DFT results

formula & symmetry & functional & result \\
\hline
LaSbO$_3$ & P2$_1$/m & r2SCAN & volume of the unit cell (10 atoms) 161.3 Å³ \\
CoCu$_4$Ge & P2$_1$/m & r2SCAN & volume of the unit cell 141.6 Å³; number of formula units Z 2 \\
In$_3$Te$_4$ & R-3m & BEEF-vdW & volume of the unit cell (hexagonal axes) 703.9 Å³; number of atoms in the cell 21; volume per atom 33.52 Å³ \\
Re$_6$OsIr & P-3m1 & r2SCAN & volume of the unit cell (16 atoms) 231.8 Å³ \\
LaNi$_3$Ag$_2$ & Cmmm & SG4 & volume of the unit cell (12 atoms) 195.6 Å³ \\
Na$_2$ZrSb$_2$Se$_6$ & C2/m & r2SCAN+rVV10 & volume of the unit cell 580.4 Å³; number of atoms in the cell 22; volume per atom 26.38 Å³ \\
B$_2$Ru$_2$Tb & I4/mmm, #139 & PBEsol & volume of the unit cell (10 atoms) 138.6 Å³; volume per atom 13.86 Å³ \\
RbLi5Bi2 & P3m1 & HSE06 & volume of the unit cell 218.4 Å³; number of formula units Z 1 \\
LiTaO3 & Cmcm & PBE & volume of the unit cell 290.1 Å³; number of atoms in the cell 20 \\
CaZnAsH & R-3m & MACE-MPA-0 (machine-learned potential) & volume of the unit cell (hexagonal axes, Z = 6) 436.0 Å³ \\
Ga3InP4 & Cm & PBE & volume of the unit cell 355.3 Å³; number of formula units Z 2 \\
TaS$_2$ & R-3m & r2SCAN+D3(BJ) & volume of the unit cell (hexagonal axes) 351.9 Å³; number of formula units Z 6; volume per atom 19.55 Å³ \\
BSi$_2$Sb & I-42d & PBEsol & volume of the unit cell (Z = 4) 291.9 Å³ \\
LaCoB$_2$ & Cc & r2SCAN & volume of the unit cell (Z = 4) 241.3 Å³; volume per atom 15.08 Å³ \\
BaAl$_4$ & I4/mmm & PBEsol & volume of the unit cell (Z = 2) 230.5 Å³ \\
MgAuPtAl & F-43m & OFR2 & volume of the unit cell 247.2 Å³; number of atoms in the cell 16; volume per atom 15.45 Å³ \\
Cs2AgBiBr6 & Fm-3m & SCAN & volume of the unit cell 1439 Å³; number of atoms in the cell 40; volume per atom 35.99 Å³ \\
1T-WS$_2$ & - & LDA & volume of the unit cell 50.13 Å³; number of atoms in the cell 3 \\
NbTiSb & P4/nmm & HSE12s & volume of the unit cell (Z = 2) 111.7 Å³ \\
Ba$_2$PtCuSb$_2$ & P-6m2 & r2SCAN & volume of the unit cell (6 atoms) 177.9 Å³ \\
Cu$_7$Ga$_5$ & P-1 & r2SCAN & volume of the unit cell (12 atoms) 154.6 Å³ \\
HfMo$_2$Se$_8$W & C2, #5 & r2SCAN+rVV10 & volume of the unit cell (Z = 2) 519.8 Å³; volume per atom 21.66 Å³ \\
SrPt$_4$Si$_4$ & I422 & r2SCAN & volume of the unit cell (Z = 2) 330.8 Å³ \\
MgTiB$_4$ & P6/mmm & r2SCAN & volume of the unit cell (Z = 3) 162.5 Å³ \\